Calculated properties

DFT-PBEsol predicts that a substitutional O impurity at the Cl site (O_Cl) (2-fold site) in MgTl2Cl4 in C2/m, #12 (O doping level: 12.5%) has a total magnetization of the cell of 1 μ_B and a maximum spin magnetic moment on a single atom of 0.619 μ_B.
TPSSh gives Ir substituting for Cu in stannite Cu2HgSiTe4 in I-42m (1 in 8) (remark: doubtful) a total magnetization of the cell of 0.251 μ_B and a maximum spin magnetic moment on a single atom of 0.143 μ_B.
hybrid DFT (HSE06) predicts that a substitutional Ti impurity at the Sb site (Ti_Sb) (next to 6 Te) in GeSb4STe6 in P-3m1, #164 (1 out of 16) has a total magnetization of the cell of 1 μ_B and a maximum spin magnetic moment on a single atom of 0.990 μ_B.
rMGGAC predicts that a neutral Br vacancy defect (Vac_Br) (site 1 of 2) in NaSr2InBr6 in R3, #146 (30-site supercell) has a total magnetization of the cell of 1 μ_B and a maximum spin magnetic moment on a single atom of 0.199 μ_B.
DFT (LDA) predicts that a substitutional Sb impurity at the Pb site (Sb_Pb) in PbBrI in Pnma, #62 (1 out of 8) has a total magnetization of the cell of 1 μ_B and a maximum spin magnetic moment on a single atom of 0.316 μ_B.
DFT (r2SCAN) gives a neutral C-on-N antisite in CsNiC2N2Br in I4/mmm (28-atom cell) a total magnetization of the cell of 3 μ_B and a maximum spin magnetic moment on a single atom of 1.612 μ_B.
AM05 predicts that Ga substituting for Ge in YAlGeO5 in Pbam (1 in 4) has a total magnetization of the cell of 0.993 μ_B and a maximum spin magnetic moment on a single atom of 0.156 μ_B.
DFT-PBEsol gives a neutral Ga vacancy defect (Vac_Ga) in In5GaP5As in P3m1, #156 (48-site supercell) a total magnetization of the cell of 0.998 μ_B and a maximum spin magnetic moment on a single atom of 0.117 μ_B.
DFT (r2SCAN) predicts that a substitutional S impurity at the I site (S_I) in ordered CsBr0.6I0.4 in C2/m, #12 (1 out of 6) has a total magnetization of the cell of 1 μ_B and a maximum spin magnetic moment on a single atom of 0.923 μ_B.
DFT-PBEsol gives a substitutional Ga impurity at the Zn site (Ga_Zn) in Fr2ZnSe2 in Ibam, #72 (1 out of 6) (remark: doubtful: the moment doesn't fit the electron count, so bands are partly filled on this k-mesh) a total magnetization of the cell of 0.889 μ_B and a maximum spin magnetic moment on a single atom of 0.181 μ_B.
r2SCAN+D3(BJ) gives a neutral Se vacancy defect (Vac_Se) (site 2 of 3) in ordered HfS0.5Se1.5 in P3m1, #156 (24-site supercell) (remark: doubtful: the moment doesn't fit the electron count, so bands are partly filled on this k-mesh) a total magnetization of the cell of 1.672 μ_B and a maximum spin magnetic moment on a single atom of 0.250 μ_B.
DFT-PBEsol predicts that a substitutional H impurity at the O site (H_O) (site 3 of 4) in CaAl2O4 in P21/m, #11 (H doping level: 12.5%) has a total magnetization of the cell of 1 μ_B and a maximum spin magnetic moment on a single atom of 0.141 μ_B.
DFT-PBEsol predicts that a substitutional B impurity at the Si site (B_Si) in CaZrSi2O7 in C2, #5 (1 out of 6) has a total magnetization of the cell of 1 μ_B and a maximum spin magnetic moment on a single atom of 0.380 μ_B.
rMGGAC gives the neutral F interstitial (F_i) in RbBeCl3 in Cmc21, #36 (30-site supercell) a total magnetization of the cell of 0.998 μ_B and a maximum spin magnetic moment on a single atom of 0.413 μ_B.
WC gives Li substituting for Mg in MgO2 in Pa-3 (1 in 16) a total magnetization of the cell of 0.977 μ_B and a maximum spin magnetic moment on a single atom of 0.075 μ_B.
DFT-PBEsol gives Lu substituting for Mg in MgAl2O4 spinel in Fd-3m (1 in 8) (remark: doubtful) a total magnetization of the cell of 0.296 μ_B and a maximum spin magnetic moment on a single atom of 0.003 μ_B.
GAM predicts that a substitutional W impurity at the Ga site (W_Ga) in zinc-blende GaN (1 out of 16) (remark: doubtful: the moment doesn't fit the electron count, so bands are partly filled on this k-mesh) has a total magnetization of the cell of 2.344 μ_B and a maximum spin magnetic moment on a single atom of 1.479 μ_B.
DFT-PBEsol gives a neutral Cs vacancy defect (Va_Cs) in cubic perovskite CsVF3 (40-site supercell) (remark: doubtful) a total magnetization of the cell of 0.001 μ_B and a maximum spin magnetic moment on a single atom of 2.277 μ_B.
DFT-PBEsol gives a substitutional Cd impurity at the Tl site (Cd_Tl) in CsHgTlCl6 in P312, #149 (1 out of 6) a total magnetization of the cell of 1 μ_B and a maximum spin magnetic moment on a single atom of 0.077 μ_B.
GAM predicts that a substitutional Si impurity at the Ga site (Si_Ga) in In5GaP2As4 in P3m1, #156 (1 out of 4) (remark: doubtful: the moment doesn't fit the electron count, so bands are partly filled on this k-mesh) has a total magnetization of the cell of 0.556 μ_B and a maximum spin magnetic moment on a single atom of 0.035 μ_B.
MS0 gives neutral Li on the La site (Li_La) in double perovskite LiLa2ReO6 (40-site supercell) a total magnetization of the cell of 6.002 μ_B and a maximum spin magnetic moment on a single atom of 1.443 μ_B.
DFT (LDA) gives a substitutional Cr impurity at the Ga site (Cr_Ga) (site 1 of 2) in γ-GaSe in R3m, #160 (1 out of 14) a total magnetization of the cell of 3 μ_B and a maximum spin magnetic moment on a single atom of 2.777 μ_B.
DFT (r2SCAN) predicts that a neutral Co vacancy defect (Vac_Co) in Ti2WCo in P4/mmm, #123 (32-site supercell) (remark: doubtful) has a total magnetization of the cell of 1.367 μ_B.
DFT (LDA) gives a substitutional vanadium impurity at the Zn site (site 1 of 3) in Cd3HgZn3Te7 in R3m, #160 (1 out of 9) (remark: doubtful: the moment doesn't fit the electron count, so bands are partly filled on this k-mesh) a total magnetization of the cell of 2.778 μ_B and a maximum spin magnetic moment on a single atom of 2.676 μ_B.